InAs(110)/LaCrO3(001) heterojunction / r²SCAN+rVV10 with HSE06 band edges / valence-band edge of InAs above that of LaCrO3 1.71 eV / conduction-band edge of InAs above that of LaCrO3 -2.40 eV
Br4 O1 Os1 Tl1 [C2/m] / r²SCAN+rVV10 / total DOS at the Fermi energy calculated with SOC 0.29 per eV per atom
Lu2 O11 Ti4 [C2/c] / r2SCAN / elastic stiffness C46 -3.8 GPa
Ni1 Pt2 Ru1 [Fm-3m] / PBEsol (remark: without LO-TO splitting) / highest optical phonon frequency at Γ 189 cm^-1
Cs3 O4 [Fdd2] / r²SCAN+rVV10 / smallest oxygen–oxygen separation d_min 1.41 angstrom / closest Cs–O contact distance 2.90 angstrom
Ga6 Ir1 Sr1 [P4/mmm] / r2SCAN / plasma frequency ωp 5.16 eV / vF,rms 7.88 ×10⁵ m/s / resistivity–mean free path product (ρλ) 15.4 ×10⁻¹⁶ Ω m² / ωp,min 4.02 eV / maximum Drude plasma frequency 5.64 eV / product of resistivity and electron mean free path along the most favourable axis 12.9 ×10⁻¹⁶ Ω m²
M'-yttrium orthotantalate, substitutional Mg impurity at the Y site / r²SCAN with HSE06 band edges / ZPL energy for electron capture by the 0 charge state 4.73 eV / relaxation energy for electron capture in charge state 0 1.37 eV / average phonon energy ⟨ħω⟩ for electron trapping at a defect of charge 0 57 meV / lower bound on the Huang–Rhys factor S for electron capture in charge state 0 24.0 / classical activation energy for non-radiative electron capture by a centre of charge 0 2.06 eV / emission peak energy for radiative electron capture in charge state 0 3.36 eV
F1 La1 O4 Te1 [C2/m] / HISS / calculated bandgap energy 6.2 eV
amorphous Si25Sb7Te68 / r2SCAN (remark: a learned potential made the glass) / static k value 15.222
Nb1 Se1 Te1 [P21/m] / r²SCAN+rVV10 / D_calc 6.81 g/cm^3 / decomposition energy ΔEd (compound minus competing phases) 46 meV per atom / cohesive energy 4.73 eV per atom / DOS at the Fermi level 0.54 per eV per atom
Sc2GaSi [Amm2] / r2SCAN / formation energy -0.8 eV per atom
Sc4Ru3Ag [P4/mmm] / r2SCAN / dip position in the reflection spectrum 450 nm / reflectance R(λ_dip) 39 %